{"formula": "CaNbS3", "sg": "Pm-3m, cubic", "xc": "r2SCAN+SOC", "unit-cell volume (Z = 1) [Å³]": 111.2, "volume per atom [Å³]": 22.24}
{"formula": "BiAlTeO6", "sg": "P312, trigonal", "xc": "r2SCAN+rVV10", "volume of the unit cell [Å³]": 111.1, "number of formula units Z": 1, "volume per atom [Å³]": 12.34}
{"formula": "HfAuZn2", "sg": "Fm-3m, cubic", "xc": "PBEsol", "cell volume V [Å³]": 255.0, "number of formula units Z": 4}
{"formula": "Ta4NiCo", "sg": "I422, tetragonal", "xc": "SG4", "unit cell volume [Å³]": 182.2, "number of atoms in the cell": 12, "volume per atom [Å³]": 15.18}
{"formula": "CsGaCl3", "sg": "P-1, triclinic", "xc": "PBEsol", "unit-cell volume (10 atoms) [Å³]": 339.9}
{"formula": "HfTeS", "sg": "P2/m, monoclinic", "xc": "r2SCAN+rVV10", "volume of the conventional unit cell (30 atoms) [Å³]": 809.1}
{"formula": "A7 P", "xc": "r2SCAN+rVV10", "unit cell volume (hexagonal axes, 6 atoms) [Å³]": 94.68, "volume per atom [Å³]": 15.78}
{"formula": "BiZn2RhO5", "sg": "P2_1/m, monoclinic", "xc": "r2SCAN+rVV10", "volume of the conventional unit cell (18 atoms) [Å³]": 231.1, "volume per atom [Å³]": 12.84}
{"formula": "CeTh3Fe4Si4", "sg": "P4mm", "xc": "r²SCAN", "volume of the conventional unit cell (12 atoms) [Å³]": 229.4}
{"formula": "Sr3ZrSn2O9", "sg": "Pmm2, orthorhombic", "xc": "PBEsol", "cell volume [Å³]": 204.3, "number of atoms in the cell": 15}
{"formula": "BaAu8As", "sg": "Immm, orthorhombic", "xc": "r²SCAN", "cell volume (Z = 4) [Å³]": 849.6}
{"formula": "BaMnSn", "sg": "P4/nmm, tetragonal", "xc": "rVV10", "unit cell volume (6 atoms) [Å³]": 183.4}
{"formula": "TaTi2Fe", "sg": "Ama2, orthorhombic", "xc": "r²SCAN", "volume of the unit cell [Å³]": 243.4, "number of formula units Z": 4}
{"formula": "Ta3Pd2", "sg": "I4/mmm, tetragonal", "xc": "r2SCAN+SOC", "cell volume [Å³]": 166.8, "number of atoms in the cell": 10}
{"formula": "Cs2Pd7Sb2", "sg": "P321", "xc": "r2SCAN+rVV10", "volume of the conventional unit cell (11 atoms) [Å³]": 310.3}
{"formula": "SrPd5Si", "sg": "P4/mmm, tetragonal", "xc": "r²SCAN", "volume of the unit cell [Å³]": 119.8, "number of formula units Z": 1, "volume per atom [Å³]": 17.11}
{"formula": "CaCu3B", "sg": "P-6m2, hexagonal", "xc": "r2SCAN+SOC", "volume of the conventional unit cell [Å³]": 71.12, "number of formula units Z": 1}
{"formula": "CaCN2", "sg": "R-3m, rhombohedral", "xc": "PBE", "unit cell volume (hexagonal axes, 12 atoms) [Å³]": 178.4, "volume per atom [Å³]": 14.86}
{"formula": "SrCoMoN3", "sg": "C2/m, monoclinic", "xc": "r²SCAN", "volume of the conventional unit cell [Å³]": 354.5, "number of atoms in the cell": 24, "volume per atom [Å³]": 14.77}
{"formula": "GaAl2As3", "sg": "Imm2, orthorhombic", "xc": "r²SCAN", "cell volume V [Å³]": 274.0, "number of atoms in the cell": 12, "volume per atom [Å³]": 22.84}
{"formula": "Rb2AgFeCl6", "sg": "Fm-3m", "xc": "PBE0", "volume of the unit cell (40 atoms) [Å³]": 1071}
{"formula": "ZrGeO4", "sg": "P-4m2, tetragonal", "xc": "PBE", "unit cell volume (6 atoms) [Å³]": 65.67}
{"formula": "In3Al2As2NP2", "sg": "Cm, monoclinic", "xc": "PBEsol", "conventional cell volume [Å³]": 433.2, "number of formula units Z": 2}
{"formula": "Os3As2", "sg": "P-3m1, trigonal", "xc": "SevenNet-0 (machine-learned potential)", "unit-cell volume (5 atoms) [Å³]": 80.21}
{"formula": "Cd2ZnTe3", "sg": "Imm2, orthorhombic", "xc": "PBEsol", "conventional cell volume (12 atoms) [Å³]": 383.2}
{"formula": "HHgOF", "sg": "Pmn2_1, orthorhombic", "xc": "r²SCAN", "cell volume [Å³]": 100.0, "number of atoms in the cell": 8}
{"formula": "Lu2CuO4", "sg": "I4/mmm, tetragonal", "xc": "r2SCAN+U", "conventional cell volume [Å³]": 164.4, "number of atoms in the cell": 14}
{"formula": "Ag3V(SO4)3", "sg": "P-1, triclinic", "xc": "r²SCAN", "unit cell volume (38 atoms) [Å³]": 484.5}
{"formula": "HgHBr", "sg": "P1, triclinic", "xc": "r²SCAN", "unit cell volume (Z = 2) [Å³]": 168.6}
{"formula": "LaCrO3", "sg": "R-3c", "xc": "r2SCAN+U+rVV10", "volume of the unit cell (hexagonal axes, 30 atoms) [Å³]": 349.5, "volume per atom [Å³]": 11.65}
{"formula": "Zn2SiO4", "sg": "I-42d, tetragonal", "xc": "r²SCAN", "volume of the unit cell [Å³]": 317.5, "number of formula units Z": 4, "volume per atom [Å³]": 11.34}
{"formula": "CeRe5B4", "sg": "P2/m", "xc": "r²SCAN", "conventional cell volume (10 atoms) [Å³]": 128.6, "volume per atom [Å³]": 12.86}